Th2HfB6C3 [P6/mmm] by derived from Eliashberg theory (on r²SCAN's linear response, with PBEsol's spin-orbit correction) -> thermodynamic critical field at 0 K 4 mT